Calculated properties

Calculations on AgInSe₂ (silver indium selenide) [No. 166] with r²SCAN yield a volume of the conventional unit cell (hexagonal axes, 12 atoms) of 270.7 Å³. Calculations on FeMoO(PO₄) [No. 15] with r²SCAN yield a unit cell volume (Z = 4) of 377.9 Å³. With LDA, we obtain for Ca₂PtPd [No. 123] a conventional cell volume (Z = 1) of 77.83 Å³. Calculations on ZnBi [No. 61] with PBEsol yield a unit cell volume of 420.4 Å³ and a number of atoms in the cell of 16. With r²SCAN, we obtain for KLa₂Cl₅ [No. 140] a conventional cell volume of 879.0 Å³ and a number of formula units Z of 4. Calculations on Mn4H7 [P-43m] with r²SCAN yield a volume of the unit cell of 74.03 Å³ and a number of formula units Z of 1. With HSE06, we obtain for Sc₂SbSe [No. 166] a conventional cell volume (hexagonal axes, Z = 3) of 271.2 Å³. Calculations on Ca₂ICl₃ [No. 8] with vdW-DF3-opt1 yield a unit-cell volume of 734.8 Å³ and a number of formula units Z of 4.